r2SCAN gives Y2MgZrN [P4/mmm] a 400–700 nm absorption cross section per volume of a sphere in water in the small-particle limit of 17 μm²/μm³ and a 700–1350 nm absorption cross section per volume of a sphere in water in the small-particle limit of 7.3 μm²/μm³.